Pd6Zn2P (P-62m, no. 189) was studied in r2SCAN, where its energy above the ground-state hull equals 56 meV atom⁻¹, its atomization energy per atom equals 3.91 eV atom⁻¹, its density of states at the Fermi energy equals 0.41 per eV per atom, its unenhanced Sommerfeld coefficient γ equals 8.82 mJ/(mol K²) and its crystallographic density Dx equals 10.21 g/cm³.
KYTe2 (R-3m, no. 166) was studied in r2SCAN+rVV10, where its isochoric heat capacity CV at T = 50 K equals 48.8 J/(mol K), its isochoric heat capacity CV at T = 100 K equals 80.8 J/(mol K), its isochoric heat capacity CV at T = 200 K equals 94.4 J/(mol K), its isochoric heat capacity CV at T = 298 K equals 97.2 J/(mol K), its isochoric heat capacity CV at T = 600 K equals 99.2 J/(mol K) and its isochoric heat capacity CV at T = 1000 K equals 99.6 J/(mol K).
Within PBEsol+DMFT, Be5Ti (P6/mmm) is found to have a linear specific heat coefficient γ of 6.282 mJ/(mol K²).
Within r2SCAN, YRuGe2 (Immm, no. 71) is found to have an energy above the ground-state hull of 58 meV atom⁻¹, an atomization energy per atom of 5.21 eV atom⁻¹, a density of states at the Fermi energy of 0.57 per eV per atom, an unenhanced Sommerfeld coefficient γ of 5.40 mJ/(mol K²) and a crystallographic density Dx of 7.36 g/cm³.
Within PBEsol+DMFT, GdCo2Ge2 (I4/mmm, no. 139) (+4.5% shear strain between [001] and [100]) is found to have a linear specific heat coefficient γ of 9.305 mJ/(mol K²).
Within r2SCAN, Sc6PtBi2 (P-62m, no. 189) is found to have an energy above the ground-state hull of 14 meV atom⁻¹, an atomization energy per atom of 4.60 eV atom⁻¹, a density of states at the Fermi energy of 0.67 per eV per atom, an unenhanced Sommerfeld coefficient γ of 14.22 mJ/(mol K²), a crystallographic density Dx of 6.94 g/cm³ and a formation energy E_f calculated with spin–orbit coupling (SOC) of -0.756 eV atom⁻¹.
Hf2CuAuGa2 (P3m1) was studied in r2SCAN, where its atomization energy per atom equals 4.79 eV atom⁻¹, its density of states at the Fermi energy equals 0.24 per eV per atom, its unenhanced Sommerfeld coefficient γ equals 3.36 mJ/(mol K²), its crystallographic density Dx equals 12.21 g/cm³ and its formation energy E_f calculated with spin–orbit coupling (SOC) equals -0.524 eV atom⁻¹.
Within PBEsol+DMFT, Nb5Sn (Cmmm) is found to have a linear specific heat coefficient γ of 14.706 mJ/(mol K²).